Calculated properties

crystal & symmetry & method & result \\
\hline
Nb3 Ta1 W5 & Imm2 & HSE06 & conventional cell volume 298.3 Å³; number of formula units Z 2 \\
antiperovskite La3InO & Pm-3m & r2SCAN & conventional cell volume 131.5 Å³; number of atoms in the cell 5 \\
2H-Si & - & Tersoff (force field) & conventional cell volume 80.00 Å³; number of atoms in the cell 4; volume per atom 20.00 Å³ \\
Ga2AlN2P & Imm2 & HSE06 & conventional cell volume (Z = 2) 164.3 Å³; volume per atom 13.69 Å³ \\
Ba1 Ga4 La3 & Pmm2 & r²SCAN+rVV10 & conventional cell volume (8 atoms) 234.3 Å³; volume per atom 29.29 Å³ \\
LiO8 & F222 & HSE06 & conventional cell volume 381.1 Å³; number of formula units Z 4; volume per atom 10.59 Å³ \\
C2 Fe1 La2 & Pnma & r2SCAN & conventional cell volume (Z = 4) 358.2 Å³; volume per atom 17.91 Å³ \\
Al1 As1 Ga3 N3 & Cm & PBEsol & conventional cell volume 215.9 Å³; number of atoms in the cell 16 \\
Ni9 Sc2 Y1 & R3̄m & r2SCAN & conventional cell volume (hexagonal axes) 477.4 Å³; number of formula units Z 3; volume per atom 13.26 Å³ \\
perovskite SrHfS₃ & Pnma & HSE06 & conventional cell volume 465.5 Å³; number of atoms in the cell 20; volume per atom 23.27 Å³ \\
CaB2C2 & Pnnm & r2SCAN & conventional cell volume (Z = 2) 110.1 Å³; volume per atom 11.01 Å³ \\
C15 ThOs₂ & - & r2SCAN & conventional cell volume 455.5 Å³; number of atoms in the cell 24 \\
As2 C1 N1 V4 & P3̄m1 & r2SCAN & conventional cell volume 94.72 Å³; number of formula units Z 1 \\
Cu4 Ni4 Ru1 & I4/mmm & HSE06 & conventional cell volume 216.1 Å³; number of atoms in the cell 18 \\
Li1 Na5 Te6 & P6̄2m & LDA & conventional cell volume 350.9 Å³; number of atoms in the cell 12 \\
InTe & R3m & PET-MAD-S 1.6+D3(BJ) (machine-learned potential) & conventional cell volume (hexagonal axes, 12 atoms) 422.5 Å³ \\